When HfTa4C5 (space group I4/m) is calculated with r²SCAN, the volume of the conventional unit cell is 226.6 Å³, the number of atoms in the cell is 20 and the volume per atom is 11.33 Å³.
When C₂₈H₃₄CdN₆O₁₀ (space group P1̄, No. 2) is calculated with r2SCAN+rVV10, the volume of the conventional unit cell is 713.4 Å³, the number of atoms in the cell is 79 and the volume per atom is 9.030 Å³.
When europium phosphate (space group P2₁/c, No. 14) is calculated with RPBE, the volume of the conventional unit cell is 311.8 Å³ and the number of formula units Z is 4.
We ran r²SCAN on MgCo6Ge6 (space group P6/mmm) and found that its volume of the conventional unit cell (Z = 1) is 166.2 Å³.
We ran GGA-PBEsol on SrCuO₂ (space group Cmcm, No. 63) and found that its volume of the conventional unit cell (Z = 4) is 224.3 Å³.
When WMnIr6 (space group P-6m2) is calculated with r²SCAN, the volume of the conventional unit cell (Z = 1) is 113.8 Å³.
When Ag₃NSeO₃ (space group R3c, No. 161) is calculated with HSE, the volume of the conventional unit cell (hexagonal axes, 48 atoms) is 754.1 Å³.
When carbon dioxide (space group Pbcn, No. 60) is calculated with HSE06+D3, the volume of the conventional unit cell (12 atoms) is 185.9 Å³.
We ran PET-OMAD-S (machine-learned potential) on 2H-aluminum phosphide and found that its volume of the conventional unit cell (Z = 2) is 81.92 Å³.
When Pb₂Hg₃SeTe₄ (space group Imm2, No. 44) is calculated with PET-MAD-S 1.6 (machine-learned potential), the volume of the conventional unit cell is 745.7 Å³ and the number of formula units Z is 2.
When Ga₃BNAs₃ (space group Cm, No. 8) is calculated with r2SCAN+SOC, the volume of the conventional unit cell is 281.4 Å³ and the number of formula units Z is 2.
We ran r2SCAN+rVV10 on LaBiSb (space group P4/nmm, No. 129) and found that its volume of the conventional unit cell (Z = 2) is 189.3 Å³.
When NbW₃ (space group Pm3̄n, No. 223) is calculated with r²SCAN, the volume of the conventional unit cell is 133.6 Å³, the number of formula units Z is 2 and the volume per atom is 16.70 Å³.
We ran r2SCAN+U on Hg₂CrO₅ (space group P2₁/c, No. 14) and found that its volume of the conventional unit cell is 492.8 Å³ and its number of formula units Z is 4.
We ran r²SCAN on SrPdH₆ (space group R3̄m, No. 166) and found that its volume of the conventional unit cell (hexagonal axes, Z = 3) is 248.8 Å³.
When LaNiRhAs₂ (space group P4/nmm, No. 129) is calculated with r²SCAN, the volume of the conventional unit cell (10 atoms) is 180.1 Å³.